Simulation summary

formula; symmetry; method; result
Co2AgGa2; P-3m1; DFT-LDA; "conventional cell volume 68.35 Å³; number of atoms in the cell 5"
In3AlSbAs3; Cm; DFT (PBEsol); "cell volume V 451.4 Å³; number of formula units Z 2; volume per atom 28.22 Å³"
NaBeBi; P63/mmc; PET-OMat-S+D3(BJ) (machine-learned potential); "cell volume 140.9 Å³; number of atoms in the cell 6"
B1 HfN; -; DFT (PBE); "unit-cell volume 93.23 Å³; number of formula units Z 4; volume per atom 11.65 Å³"
Li2ZnF4; P4122; r2SCAN meta-GGA; "unit-cell volume (28 atoms) 287.0 Å³; volume per atom 10.25 Å³"
InGa4P5; R3m; r2SCAN meta-GGA; "volume of the unit cell (hexagonal axes) 639.5 Å³; number of formula units Z 3; volume per atom 21.32 Å³"
CoPS; Pmn21; PET-OMat-S (machine-learned potential); "conventional cell volume (6 atoms) 81.59 Å³; volume per atom 13.60 Å³"
Li2ScAlO4; I-42m; r2SCAN meta-GGA; "volume of the conventional unit cell 173.3 Å³; number of formula units Z 2"
InGa2As3; P3m1; DFT (PBEsol); unit cell volume (Z = 1) 147.3 Å³
TiSiC2; R3m; DFT (PBEsol); "unit cell volume (hexagonal axes, 12 atoms) 139.0 Å³; volume per atom 11.58 Å³"
LiZn2AlSe4; I-42m; HSE06 hybrid DFT; "unit cell volume 368.5 Å³; number of formula units Z 2"
Hf3Pd2CuAl3; P-62m; r2SCAN meta-GGA; "unit cell volume 152.2 Å³; number of formula units Z 1; volume per atom 16.91 Å³"
Pd3TeSe5; P3m1; PBE+D3(BJ); "unit cell volume 179.9 Å³; number of formula units Z 1"
La2Cu4Zn3Hg; C222; DFT (PBEsol); "volume of the unit cell 365.2 Å³; number of atoms in the cell 20; volume per atom 18.26 Å³"
ordered Si0.125Ge0.875; Amm2; DFT-LDA; "unit-cell volume 378.7 Å³; number of atoms in the cell 16"
RbZn4P3; P4/mmm; r2SCAN meta-GGA; "volume of the unit cell (Z = 1) 165.0 Å³; volume per atom 20.62 Å³"
Sn2Si3; R-3m; DFT (PBEsol); "volume of the conventional unit cell (hexagonal axes) 758.5 Å³; number of formula units Z 6"
HgGaCl4; P-1; HSE06+D3(BJ); "cell volume 322.5 Å³; number of formula units Z 2"
Pb6S5; C2/m; DFT (PBEsol); "unit cell volume (22 atoms) 587.9 Å³; volume per atom 26.72 Å³"
Cr3B5; P-62m; r2SCAN meta-GGA; "unit cell volume 61.52 Å³; number of atoms in the cell 8; volume per atom 7.690 Å³"
ScNbS4; P2/c; r2SCAN meta-GGA; "conventional cell volume (12 atoms) 255.5 Å³; volume per atom 21.29 Å³"
TaAs; Fm-3m; HSE06 hybrid DFT; "conventional cell volume 141.9 Å³; number of formula units Z 4"
Ga4N3Sb; P3m1; BEEF-vdW; "unit cell volume (8 atoms) 130.8 Å³; volume per atom 16.35 Å³"
ZnPbCl6; R-3; DFT (PBE); "cell volume V (hexagonal axes) 619.6 Å³; number of formula units Z 3; volume per atom 25.82 Å³"